Calculated properties

Formula & Symmetry & Theory & Cell volume (Z = 1) [Å³] & Volume per atom [Å³] \\
\hline
2H-SnS2 & P-3m1 & r2SCAN+D3(BJ) & 69.04 & 23.01 \\